Task: estimate the DFT-LDA result for Cs2GeSe3 (C2/m).
Answer: unit-cell volume 839.8 Å³ and number of atoms in the cell 24

Q: What does PET-OMat-S (machine-learned potential) give for MoPt2Cu (P4/mmm)?
A: The unit-cell volume (Z = 1) is 58.31 Å³.